With r2SCAN+rVV10 and HSE06, we obtain for C₁₄H₈CuF₄N₄O₄ [P1̄] a high-frequency dielectric constant ε_∞ of 2.62, a vibrational part of the static dielectric constant of 0.88, a RI of 1.62, a refractive index anisotropy (Δn) of 0.272, a normal-incidence reflectivity from ε_∞ of 0.056 and an electronic part of the polarisability (α_el) of 30.2 Å³ per formula unit.